DFT results

According to r2SCAN, Li on Zn's site next to a vacancy of Zn in InGaZnO4 [P2/m] (an ordered alloy) (remark: the host may rearrange around Li_Zn–v_Zn(0)) has a (2-/0) thermodynamic transition level above the valence band edge of 0.55 eV.

According to PBEsol+SOC, the Cr1 Rh3(1 1 1) surface [Pm-3m] (film thickness 4.3 Å) (remark: doubtful) has a density of electronic states g(E) within roughly 0.2 eV on either side of the Fermi level of 1.550 states/eV per atom.

At the PBEsol+D3(BJ) level, AgBiS2 [P4mm] (remark: doubtful: it relaxed to a cell whose proportions differ from the given one's by over 8%) shows a ΔEf of -0.31 eV/atom. Experimentally, AgBiS2 (phase not stated) has a formation enthalpy of -118.6 kJ/mol (298 K, EMF).

According to r2SCAN+rVV10, a Ge₃N₄(10-10)/Li₃NbO₄(110) stack has an interface separation energy of 1.28 J/m², a minimum atom–atom distance between film and substrate of 1.82 Å and an interface dipole Δ of 2.01 eV.

According to r2SCAN, Pd1 Pt1 Ti6 [Pm-3] has a partial DOS of Ti 3d states at EF per eV and Ti atom of 0.85, a partial DOS of Pd 4d states at EF per eV and Pd atom of 0.15 and a partial DOS of Pt 5d states at EF per eV and Pt atom of 0.16.

At the PBEsol level, Mg2La2Li2Si3Ge [C2] shows a lowest zone-center optical phonon frequency (negative if imaginary) of 87.43 cm⁻¹.

According to r2SCAN, YMg2Cu2 [I4/mmm] has a K0 of 67 GPa.

According to MACE-MPA-0+D3(BJ) (machine-learned potential), tetradymite-type Sb2SeTe2 [R-3m] (at 4 GPa) has a lowest zone-center optical phonon frequency (negative if imaginary) of 65.84 cm⁻¹.

According to PET-MAD-S 1.6 (machine-learned potential), Ba1 Sc1 Zn1 [P4/mmm] has a K0 of 32 GPa.

At the r2SCAN level, La2PdAg3 [Pmm2] shows a zz component of the Pd electric-field-gradient tensor in its principal axis system of 9.03 ×10²¹ V/m², a (Vxx − Vyy)/Vzz at the Pd site of 0.69, a magnitude of CQ(Pd) of 144 MHz and a highest Pd NQR frequency of 40.1 MHz.

At the r2SCAN level, Fe1 Rh5 Sc6 [Immm] shows a stiffness matrix element C44 of 57.5 GPa, a stiffness matrix element C55 of 83.8 GPa and a stiffness matrix element C66 of 56.9 GPa.

At the r2SCAN level, Mg2 O6 W1 Zn1 [R3] shows a K0 of 150 GPa.